Calculated properties

formula  space group  method  remark  result
β-vanadyl phosphate  -  r2SCAN  -  volume of the conventional unit cell 333.2 Å³; number of formula units Z 4
VFe₃Se₄  P4̄3m  vdW-DF-cx  -  cell volume (8 atoms) 161.9 Å³
TaAl  P4/mmm  PET-OMAD-S (machine-learned potential)  -  volume of the unit cell 32.62 Å³; number of atoms in the cell 2; volume per atom 16.31 Å³
Ac2CuO4  I4/mmm  r2SCAN+U  -  volume of the unit cell 204.7 Å³; number of formula units Z 2
SrCu2B2O6  I4/mcm  PBE  not the ground state  unit cell volume (Z = 4) 569.8 Å³
BaCaHgP2  Cmc21  r2SCAN+rVV10  -  unit cell volume 521.0 Å³; number of formula units Z 4
Sn₂Ge₅Si  P3m1  PET-OMat-S (machine-learned potential)  -  unit cell volume 211.8 Å³; number of formula units Z 1
TiSiC₂  R3m  LDA  -  unit cell volume (hexagonal axes) 135.4 Å³; number of atoms in the cell 12
K₂H₂S₃O₁₁  C2  r2SCAN+rVV10  -  unit cell volume (36 atoms) 560.9 Å³
Na₃ReO₄  Imm2  PBEsol  -  cell volume V (Z = 2) 251.2 Å³
RbWO3  Pm-3m  LDA  -  cell volume V 61.04 Å³; number of atoms in the cell 5; volume per atom 12.21 Å³
Ti₂VPt₅  Ibam  r2SCAN  -  cell volume V (32 atoms) 483.5 Å³
La₁₆Rh₁₅In₈B  Imm2  PBEsol  -  volume of the conventional unit cell (80 atoms) 1801 Å³
BiPb₂NbO₆  Pmm2  SevenNet-l3i5 (machine-learned potential)  -  volume of the unit cell 177.5 Å³; number of atoms in the cell 10; volume per atom 17.75 Å³
Ir5Ni  Cmmm  PBEsol  -  unit cell volume (Z = 2) 163.0 Å³
Sr₃Ni₃Ga₄  R3m  PET-OMat-S (machine-learned potential)  -  volume of the unit cell (hexagonal axes) 656.1 Å³; number of formula units Z 3